First-principles data

1. Zr6IrP2 (space group P-62m): r2SCAN meta-GGA Vzz(P) -0.06 ×10²¹ V/m², phosphorus electric field gradient (EFG) asymmetry parameter 0.00
2. MoNi (space group Cmcm): r2SCAN meta-GGA occupation n_4d per Mo atom 5.3, Mo 4d-band center vs. EF (occupied states) -2.70 eV, occupation n_3d per Ni atom 8.8, Ni 3d-band center vs. EF (occupied states) -2.21 eV